First-principles data

At the DFT-r2SCAN level, Mg3Ru3Ga2B (P-62m) shows a PDOS(EF) of ruthenium 4d orbitals per eV per atom of Ru of 1.09, a PDOS(EF) of gallium 4s orbitals per eV per atom of Ga of 0.025, a PDOS(EF) of gallium 4p orbitals per eV per atom of Ga of 0.24 and a PDOS(EF) of boron 2p orbitals per eV per atom of B of 0.15.
According to DFT-r2SCAN, orthorhombic InIrCa3 (No. 69) has a PDOS(EF) of calcium 3d orbitals per eV per atom of Ca of 0.35, a PDOS(EF) of iridium 5d orbitals per eV per atom of Ir of 0.28, a PDOS(EF) of indium 5s orbitals per eV per atom of In of 0.052 and a PDOS(EF) of indium 5p orbitals per eV per atom of In of 0.89.
According to DFT-r2SCAN, Mn4Pd5In (Pmmm) has a PDOS(EF) of manganese 3d orbitals per eV per atom of Mn of 0.095, a PDOS(EF) of palladium 4d orbitals per eV per atom of Pd of 0.13, a PDOS(EF) of indium 5s orbitals per eV per atom of In of 0.033 and a PDOS(EF) of indium 5p orbitals per eV per atom of In of 0.39.
At the DFT-r2SCAN level, monoclinic Ge3Se4 (No. 12) shows a PDOS(EF) of germanium 4s orbitals per eV per atom of Ge of 0.20, a PDOS(EF) of germanium 4p orbitals per eV per atom of Ge of 0.075 and a PDOS(EF) of selenium 4p orbitals per eV per atom of Se of 0.34.
At the DFT-r2SCAN level, Heusler InCu2Tb shows a PDOS(EF) of terbium 5d orbitals per eV per atom of Tb of 0.63, a PDOS(EF) of copper 3d orbitals per eV per atom of Cu of 0.086, a PDOS(EF) of indium 5s orbitals per eV per atom of In of 0.014 and a PDOS(EF) of indium 5p orbitals per eV per atom of In of 0.33.
At the DFT-r2SCAN level, monoclinic Y6SiAs2Se3 (No. 12) shows a PDOS(EF) of yttrium 4d orbitals per eV per atom of Y of 0.47, a PDOS(EF) of silicon 3p orbitals per eV per atom of Si of 0.10, a PDOS(EF) of arsenic 4s orbitals per eV per atom of As of 0.003, a PDOS(EF) of arsenic 4p orbitals per eV per atom of As of 0.068 and a PDOS(EF) of selenium 4p orbitals per eV per atom of Se of 0.063.
At the DFT-r2SCAN level, Nb12ZnAl3 (Pmmm) shows a PDOS(EF) of niobium 4d orbitals per eV per atom of Nb of 1.42, a PDOS(EF) of zinc 3d orbitals per eV per atom of Zn of 0.045 and a PDOS(EF) of aluminum 3p orbitals per eV per atom of Al of 0.37.
At the DFT-r2SCAN level, rhombohedral Zn5Au12Sr2 (No. 166) shows a PDOS(EF) of strontium 4d orbitals per eV per atom of Sr of 0.49, a PDOS(EF) of gold 5d orbitals per eV per atom of Au of 0.080 and a PDOS(EF) of zinc 3d orbitals per eV per atom of Zn of 0.008.
At the DFT-r2SCAN level, SrRh2P2 (I4/mmm) shows a PDOS(EF) of strontium 4d orbitals per eV per atom of Sr of 0.42, a PDOS(EF) of rhodium 4d orbitals per eV per atom of Rh of 0.68 and a PDOS(EF) of phosphorus 3p orbitals per eV per atom of P of 0.38.
According to DFT-r2SCAN, hexagonal Al3FeTi3Ge2 (No. 189) has a PDOS(EF) of titanium 3d orbitals per eV per atom of Ti of 1.00, a PDOS(EF) of iron 3d orbitals per eV per atom of Fe of 0.52, a PDOS(EF) of aluminum 3p orbitals per eV per atom of Al of 0.11, a PDOS(EF) of germanium 4s orbitals per eV per atom of Ge of 0.005 and a PDOS(EF) of germanium 4p orbitals per eV per atom of Ge of 0.050.
According to DFT-r2SCAN, tetragonal SnAu5Ca2 (No. 107) has a PDOS(EF) of calcium 3d orbitals per eV per atom of Ca of 0.32, a PDOS(EF) of gold 5d orbitals per eV per atom of Au of 0.064, a PDOS(EF) of tin 5s orbitals per eV per atom of Sn of 0.066 and a PDOS(EF) of tin 5p orbitals per eV per atom of Sn of 0.47.
At the DFT-r2SCAN level, cubic HgGd (No. 221) shows a PDOS(EF) of gadolinium 5d orbitals per eV per atom of Gd of 0.95, a PDOS(EF) of gadolinium 4f orbitals per eV per atom of Gd of 0.045 and a PDOS(EF) of mercury 5d orbitals per eV per atom of Hg of 0.023.
According to DFT-r2SCAN, Y4PdSe3 (Cmmm) has a PDOS(EF) of yttrium 4d orbitals per eV per atom of Y of 0.74, a PDOS(EF) of palladium 4d orbitals per eV per atom of Pd of 0.085 and a PDOS(EF) of selenium 4p orbitals per eV per atom of Se of 0.075.
At the DFT-r2SCAN level, tetragonal Rh2ErGe2 (No. 139) shows a PDOS(EF) of erbium 5d orbitals per eV per atom of Er of 0.68, a PDOS(EF) of rhodium 4d orbitals per eV per atom of Rh of 0.49, a PDOS(EF) of germanium 4s orbitals per eV per atom of Ge of 0.023 and a PDOS(EF) of germanium 4p orbitals per eV per atom of Ge of 0.25.
At the DFT-r2SCAN level, ScTi2N2 (Immm) shows a PDOS(EF) of scandium 3d orbitals per eV per atom of Sc of 0.48, a PDOS(EF) of titanium 3d orbitals per eV per atom of Ti of 0.92 and a PDOS(EF) of nitrogen 2p orbitals per eV per atom of N of 0.061.
According to DFT-r2SCAN, TbPt2Si (Pnma) has a PDOS(EF) of terbium 5d orbitals per eV per atom of Tb of 0.48, a PDOS(EF) of platinum 5d orbitals per eV per atom of Pt of 0.16 and a PDOS(EF) of silicon 3p orbitals per eV per atom of Si of 0.27.